According to r2SCAN+rVV10, Lu2CI2 [R-3m] has a unit cell volume (hexagonal axes) of 376.6 Å³ and a number of atoms in the cell of 15.
According to PBEsol, tetragonal Pd5Ag2As (palladium silver arsenide) [I4/mmm, No. 139] has a unit-cell volume of 242.0 Å³, a number of atoms in the cell of 16 and a volume per atom of 15.12 Å³.
At the LDA level, WC-type niobium nitride shows a volume of the conventional unit cell of 21.09 Å³ and a number of atoms in the cell of 2.
According to r²SCAN, trigonal Mg6SSe5 [P31m, No. 157] has a unit cell volume of 306.5 Å³ and a number of atoms in the cell of 12.
According to r2SCAN+rVV10, ZnIn2GeN4 [I-4] has a unit cell volume (16 atoms) of 211.4 Å³.
At the PBEsol level, Pb2HfZrO6 [Fm-3m] shows a volume of the conventional unit cell of 562.0 Å³ and a number of formula units Z of 4.
According to LDA, orthorhombic ordered Ga0.5Al0.5Sb [Pmn21, No. 31] has a volume of the conventional unit cell (8 atoms) of 224.7 Å³.
At the PBE+D3(BJ) level, wurtzite GaN [P63mc] shows a volume of the conventional unit cell (4 atoms) of 46.12 Å³.
According to rigid-ion Morse (force field), inverse spinel Mg2TiO4 [Imma] has a cell volume of 307.6 Å³, a number of formula units Z of 4 and a volume per atom of 10.99 Å³.
At the MACE-MPA-0 (machine-learned potential) level, L21 AlCrMn2 [Fm-3m, No. 225] shows a volume of the unit cell (Z = 4) of 192.5 Å³.
According to PBEsol, Hf3Ga2 [P4/mbm] has a conventional cell volume of 186.9 Å³ and a number of atoms in the cell of 10.
According to r²SCAN, Yb2AlTaO6 [Fm-3m] has a unit cell volume of 452.8 Å³ and a number of formula units Z of 4.
At the MACE-MPA-0 (machine-learned potential) level, rhombohedral NaAg2ScCl6 (sodium silver scandium chloride) [R3, No. 146] shows a unit cell volume (hexagonal axes, 30 atoms) of 751.1 Å³.
According to r²SCAN, Tb5As4Te [Immm] has a unit cell volume of 514.2 Å³ and a number of formula units Z of 2.
At the PET-OMAD-S (machine-learned potential) level, tetragonal Nb-Pd compound Nb5Pd [P4/mmm, No. 123] shows a unit-cell volume of 102.8 Å³ and a number of atoms in the cell of 6.
At the r2SCAN+rVV10 level, tetragonal silver cadmium iodide [I-42m, No. 121] shows a unit-cell volume of 512.8 Å³, a number of atoms in the cell of 14 and a volume per atom of 36.63 Å³.
According to PBE, trigonal ordered Sn0.375Ge0.375Si0.25 [P3m1, No. 156] has a volume of the conventional unit cell (8 atoms) of 218.3 Å³ and a volume per atom of 27.29 Å³.
At the r²SCAN level, orthorhombic Al3AsGaP2Sb [Pmm2, No. 25] shows a unit-cell volume of 184.7 Å³, a number of formula units Z of 1 and a volume per atom of 23.08 Å³.
At the PBE level, tetragonal RuCoSi2 (ruthenium cobalt silicide) [P4/mmm, No. 123] shows a cell volume (Z = 1) of 46.96 Å³.
According to r2SCAN+rVV10, Y5CuTe4 [I4/m] has a unit cell volume (20 atoms) of 562.8 Å³ and a volume per atom of 28.14 Å³.
At the r2SCAN+SOC level, tetragonal Zr-Ti-Al compound ZrTi2Al2 [P4/mbm, No. 127] shows a unit-cell volume (10 atoms) of 178.3 Å³.
According to MACE-MPA-0 (machine-learned potential), Ta2NbCoWMo4 [Cm] has a conventional cell volume (18 atoms) of 288.7 Å³.
At the rev-vdW-DF2 level, Ca2CdBr6 [R-3] shows a unit cell volume (hexagonal axes, Z = 3) of 840.2 Å³.
According to r²SCAN, rhombohedral CmCoH6 [R-3m, No. 166] has a cell volume (hexagonal axes, 24 atoms) of 185.5 Å³.